{"formula": "monoclinic Tl2NbI4Br2", "sg": "C2/m", "xc": "r2SCAN+rVV10", "magnetic moment [μ_B/atom]": 0.00}
{"formula": "BaAg3Sb2", "sg": "C2/m", "xc": "r2SCAN+rVV10", "ΔH_f [eV per atom]": -0.46}
{"formula": "leiteite (ZnAs2O4)", "case": "F on the O site (F_O), 4e site, x = 0.5, y = 0.24, z = 0.69, in the growth limit that most favours the defect", "xc": "r2SCAN+rVV10 with HSE06 band edges", "formation energy with the Fermi level at midgap [eV]": 1.13}
{"formula": "monoclinic Cr3O(PO4)3", "sg": "P21/m", "xc": "r2SCAN+U", "bare plasma frequency ω_pl [eV]": 0.93, "RMS Fermi velocity [×10⁵ m/s]": 1.32, "ρ_0λ product [×10⁻¹⁶ Ω m²]": 78.4, "ħω_p,min [eV]": 0.16, "max. plasma freq. [eV]": 1.42, "ρ_0λ along the best axis [×10⁻¹⁶ Ω m²]": 34.6}